Computed values

formula; symmetry; theory; isochoric heat capacity (50 K) [J/(mol K)]; isochoric heat capacity (100 K) [J/(mol K)]; isochoric heat capacity (200 K) [J/(mol K)]; isochoric heat capacity (298 K) [J/(mol K)]; isochoric heat capacity (600 K) [J/(mol K)]; isochoric heat capacity (1000 K) [J/(mol K)]
anti-Ruddlesden–Popper Ca4As2O; I4/mmm; r²SCAN; 47.6; 105.0; 147.0; 160.3; 170.8; 172.9
Ag2GeF6; P21/c; r²SCAN; 65.7; 109.8; 163.8; 189.9; 214.2; 220.5
ZrNbO4F; P2221; r²SCAN; 21.7; 60.2; 109.9; 134.4; 161.7; 169.4
SrMg5Sb4; P-3m1; r2SCAN+rVV10; 89; 169; 222; 236; 246; 248
IrP2O7; P-1; r²SCAN; 21; 57; 116; 155; 212; 234
UO2(O2)·4H2O; C2/c; r2SCAN+rVV10; 41; 97; 172; 221; 299; 343
BaVO3; P1; r2SCAN+U; 18.0; 45.0; 82.0; 100.0; 117.5; 122.0
Mg4VO5; I4/m; r2SCAN+U; 5; 44; 137; 186; 231; 243
GdNbO4; P2/c; r²SCAN; 16.8; 48.0; 91.8; 114.6; 138.6; 145.2
K2TeO3; P-3; r²SCAN; 47.4; 85.2; 114.0; 127.2; 142.2; 147.0
CsCuS4; P212121; r2SCAN+rVV10; 49.8; 88.2; 123.6; 136.2; 145.8; 148.2
Na4OsH6; R-3c; r²SCAN; 42; 86; 130; 162; 218; 248
Sr2RhF7; P21/c; r²SCAN; 49; 113; 184; 214; 239; 246
Zr9Co7In14; Fm-3m; r²SCAN; 264; 531; 681; 717; 741; 744
double perovskite Ca2MgWO6; -; r²SCAN; 23; 74; 151; 191; 231; 242
Cd4Te3Se; P-43m; r2SCAN+rVV10; 101.6; 160.0; 188.0; 194.4; 198.4; 199.2